Simulation summary

Formula & Symmetry & Theory & Unit cell volume (8 atoms) [Å³] \\
\hline
HfCuGaGe & #129 & r2SCAN & 129.1 \\